According to HSE, Hf$_2$Mn$_2$Si$_4$VZr in No. 8 has a cell volume V of 302.7 Å³ and a number of atoms in the cell of 20.

At the r²SCAN+rVV10 level, Pb$_6$Te$_8$Zr in No. 225 shows a unit cell volume of 2124 Å³, a number of formula units Z of 4 and a volume per atom of 35.40 Å³.

According to r²SCAN, Fe$_2$GePd$_6$ in No. 69 has a conventional cell volume of 520.6 Å³ and a number of atoms in the cell of 36.

According to r²SCAN, AlTi$_8$ in No. 139 has a cell volume (Z = 2) of 306.8 Å³.